Task: estimate the r2SCAN+rVV10 result for Al₂TiO₅ (space group #38).
Answer: magnetic moment 0.00 μB per formula unit

Q: What does r2SCAN meta-GGA give for Li2ZrN2 (space group P-3m1)?
A: The total magnetic moment is 0.00 μB per formula unit.

Task: estimate the r2SCAN+rVV10 result for Sr₂CdIn₃ (space group #156).
Answer: net moment 0.00 μB/formula unit

Task: estimate the r2SCAN meta-GGA result for Ba₂Ge (space group #62).
Answer: total spin moment 0.00 μB/formula unit